{"compound": "AuPbAsO4", "space_group": "P-1", "method": "BLYP", "volume per atom [Å^3/atom]": 19.0}